Computed values

compound	space group	method	result	measured
La<sub>2</sub>Pt<sub>3</sub>Al<sub>4</sub>Ge	P-4m2, #115	r2SCAN	E<sub>hull</sub> 66 meV atom⁻¹; cohesive energy E<sub>c</sub> 5.38 eV atom⁻¹; DOS(E<sub>F</sub>) 0.52 per eV per atom; bare Sommerfeld coefficient 12.2 mJ/(mol K²); theoretical density 8.79 g/cm^3; DFT+SOC formation energy -1.054 eV atom⁻¹	-
Mg<sub>2</sub>Pd<sub>2</sub>Ga	Immm, #71	r2SCAN	E<sub>hull</sub> 29 meV atom⁻¹; cohesive energy E<sub>c</sub> 3.51 eV atom⁻¹; DOS(E<sub>F</sub>) 0.35 per eV per atom; bare Sommerfeld coefficient 4.10 mJ/(mol K²); theoretical density 6.35 g/cm^3	-
Ba6Y3Cu9O20	P-1	r2SCAN	E<sub>hull</sub> 12 meV atom⁻¹; cohesive energy E<sub>c</sub> 5.14 eV atom⁻¹; DOS(E<sub>F</sub>) 0.14 per eV per atom; bare Sommerfeld coefficient 12.2 mJ/(mol K²); theoretical density 6.27 g/cm^3	-
titanium phosphide (TiP)	P6<sub>3</sub>/mmc, #194	r2SCAN	E<sub>hull</sub> 0.0 meV atom⁻¹; cohesive energy E<sub>c</sub> 5.35 eV atom⁻¹; DOS(E<sub>F</sub>) 0.39 per eV per atom; bare Sommerfeld coefficient 1.84 mJ/(mol K²); theoretical density 4.23 g/cm^3	density 4.08 g/cm³ (hexagonal, 298 K)
Fe<sub>2</sub>Pt<sub>8</sub>Cu	C2/m, #12	r2SCAN	E<sub>hull</sub> 48 meV atom⁻¹; cohesive energy E<sub>c</sub> 5.55 eV atom⁻¹; DOS(E<sub>F</sub>) 0.70 per eV per atom; bare Sommerfeld coefficient 18.1 mJ/(mol K²); theoretical density 17.98 g/cm^3; DFT+SOC formation energy -0.197 eV atom⁻¹	-
Hf5Zr	P-62m	r2SCAN	E<sub>hull</sub> 12 meV atom⁻¹; cohesive energy E<sub>c</sub> 6.25 eV atom⁻¹; DOS(E<sub>F</sub>) 0.65 per eV per atom; bare Sommerfeld coefficient 9.18 mJ/(mol K²); theoretical density 12.07 g/cm^3; DFT+SOC formation energy 0.004 eV atom⁻¹	-
Sr<sub>2</sub>CoHfO<sub>6</sub>	P4/mmm, #123	r2SCAN+U	E<sub>hull</sub> 73 meV atom⁻¹; DOS(E<sub>F</sub>) 0.08 per eV per atom; bare Sommerfeld coefficient 1.8 mJ/(mol K²); theoretical density 6.64 g/cm^3; DFT+SOC formation energy -2.770 eV atom⁻¹	-
Ti<sub>2</sub>IrPdGa<sub>2</sub>	P-6m2, #187	r2SCAN	E<sub>hull</sub> 48 meV atom⁻¹; cohesive energy E<sub>c</sub> 5.12 eV atom⁻¹; DOS(E<sub>F</sub>) 0.68 per eV per atom; bare Sommerfeld coefficient 9.66 mJ/(mol K²); theoretical density 9.87 g/cm^3; DFT+SOC formation energy -0.736 eV atom⁻¹	-
MgPt<sub>4</sub>Ga<sub>2</sub>Al	R-3m, #166	r2SCAN	E<sub>hull</sub> 83 meV atom⁻¹; cohesive energy E<sub>c</sub> 5.00 eV atom⁻¹; DOS(E<sub>F</sub>) 0.22 per eV per atom; bare Sommerfeld coefficient 4.08 mJ/(mol K²); theoretical density 13.36 g/cm^3; DFT+SOC formation energy -0.748 eV atom⁻¹	-
Y6SnP3S2	C2/m	r2SCAN	E<sub>hull</sub> 55 meV atom⁻¹; cohesive energy E<sub>c</sub> 5.51 eV atom⁻¹; DOS(E<sub>F</sub>) 0.26 per eV per atom; bare Sommerfeld coefficient 7.4 mJ/(mol K²); theoretical density 4.75 g/cm^3; DFT+SOC formation energy -1.845 eV atom⁻¹	-
CaCu<sub>3</sub>Al<sub>2</sub>	P6/mmm, #191	r2SCAN	E<sub>hull</sub> 24 meV atom⁻¹; cohesive energy E<sub>c</sub> 3.78 eV atom⁻¹; DOS(E<sub>F</sub>) 0.35 per eV per atom; bare Sommerfeld coefficient 4.92 mJ/(mol K²); theoretical density 4.91 g/cm^3	-
Ba<sub>5</sub>In<sub>3</sub>	P4/ncc, #130	r2SCAN	E<sub>hull</sub> 20 meV atom⁻¹; cohesive energy E<sub>c</sub> 2.63 eV atom⁻¹; DOS(E<sub>F</sub>) 0.85 per eV per atom; bare Sommerfeld coefficient 16.00 mJ/(mol K²); theoretical density 4.65 g/cm^3	-
LaZnGa<sub>2</sub>	Pnma, #62	r2SCAN	E<sub>hull</sub> 39 meV atom⁻¹; cohesive energy E<sub>c</sub> 3.41 eV atom⁻¹; DOS(E<sub>F</sub>) 0.37 per eV per atom; bare Sommerfeld coefficient 3.48 mJ/(mol K²); theoretical density 6.70 g/cm^3	-
CoIr<sub>2</sub>	P-62m, #189	r2SCAN	E<sub>hull</sub> 86 meV atom⁻¹; cohesive energy E<sub>c</sub> 6.24 eV atom⁻¹; DOS(E<sub>F</sub>) 0.98 per eV per atom; bare Sommerfeld coefficient 6.96 mJ/(mol K²); theoretical density 18.64 g/cm^3; DFT+SOC formation energy 0.076 eV atom⁻¹	-
Ti<sub>2</sub>VNi	P4/mmm, #123	r2SCAN	E<sub>hull</sub> 13 meV atom⁻¹; cohesive energy E<sub>c</sub> 4.88 eV atom⁻¹; DOS(E<sub>F</sub>) 1.02 per eV per atom; bare Sommerfeld coefficient 9.60 mJ/(mol K²); theoretical density 5.93 g/cm^3	-
TbTiSi	P4/nmm, #129	r2SCAN	E<sub>hull</sub> 0.0 meV atom⁻¹; DOS(E<sub>F</sub>) 0.41 per eV per atom; bare Sommerfeld coefficient 2.88 mJ/(mol K²); theoretical density 6.26 g/cm^3; net non-4f magnetic moment 0.21 μB per formula unit	-